Computed values

MoO5Y2 [I4/m, tetragonal] / DFT (r2SCAN) / magnetic moment 0.00 μB/formula unit
TiO2 [Pmmn] / r2SCAN+rVV10 / magnetic moment 0.00 μB/formula unit
CoLaO3 [R-3c, rhombohedral] / hybrid DFT (HSE06) / magnetic moment 0.00 μB/formula unit
CuNb3O8 [Cmcm, orthorhombic] / DFT (r2SCAN) / magnetic moment 0.00 μB/formula unit
FeC4O4·2H2O [R-3, rhombohedral] / r2SCAN+U+rVV10 / magnetic moment 1.33 μB/formula unit
BaGa2GeTe5 [I4/mmm, tetragonal] / DFT (r2SCAN) / magnetic moment 0.00 μB/formula unit
Co5Hf [Cmmm, orthorhombic] / DFT (PBEsol) / magnetic moment 5.42 μB/formula unit
AgBe4Cu5 [P4/m, tetragonal] / DFT (r2SCAN) / magnetic moment 0.00 μB/formula unit
Ba4CeO6 [R-3c] / DFT (r2SCAN) / magnetic moment 0.00 μB/formula unit
In2SnSe4 [P-3m1] / DFT (r2SCAN) / magnetic moment 0.00 μB/formula unit
AsCa2Cl3Eu [P4/mmm, tetragonal] / r2SCAN+rVV10 / magnetic moment 7.0 μB/formula unit
AlHf4N3 [P6_3/mmc, hexagonal] / DFT (r2SCAN) / magnetic moment 0.00 μB/formula unit